compound & space group & case & method & result \\
\hline
Pd$_2$Mg$_5$Sr & Immm & - & r²SCAN & elastic modulus c$_{11}$ 62.7 GPa; elastic modulus c$_{12}$ 35.9 GPa; elastic modulus c$_{13}$ 34.2 GPa; elastic modulus c$_{22}$ 87.0 GPa; elastic modulus c$_{23}$ 31.8 GPa; elastic modulus c$_{33}$ 62.4 GPa \\
ZnMgSi$_2$As$_4$ & I$\bar{4}$ & T = 300 K & r²SCAN & frequency at 50% cumulative lattice thermal conductivity 47 cm-1; frequency at 90% cumulative lattice thermal conductivity 113 cm-1 \\
Au$_8$Ag$_2$Rh & C2/m & - & r²SCAN & principal component of the electric field gradient at the rhodium site -2.25 ×10²¹ V/m²; quadrupole asymmetry parameter for rhodium 0.31; principal component of the electric field gradient at the silver site 1.31 ×10²¹ V/m² \\
Ga$_4$Ag$_6$Mg & P$\bar{6}$m2 & - & r²SCAN & plasma energy 6.57 eV; Fermi velocity v$_F$ (rms) 10.2 ×10⁵ m/s; λ × ρ$_0$ 12.5 ×10⁻¹⁶ Ω m²; smallest intraband plasma frequency 6.25 eV; plasma frequency along the direction where it is highest 6.72 eV; figure of merit ρλ along the optimal transport axis 12.3 ×10⁻¹⁶ Ω m² \\